When monoclinic YSeS (P2$_1$/c) is calculated with DFT-r2SCAN, the rigidity modulus is 43.1 GPa, the Young's modulus (Y) is 109 GPa, the Poisson's ratio ν is 0.27, the density is 5.12 g/cm^3, the bulk modulus (K) is 76.7 GPa and the universal elastic anisotropy (A$_U$) is 0.34.
When orthorhombic Rh$_5$Ge$_3$ (Pbam) is calculated with DFT-r2SCAN, the pressure coefficient of the highest-frequency mode is 3.0 cm-1/GPa, the Grüneisen constant of the highest-frequency vibration is 1.80, the minimum mode Grüneisen parameter γ$_{min}$ (ω ≥ 50 cm-1) is 0.4 and the bulk modulus (K) is 172 GPa.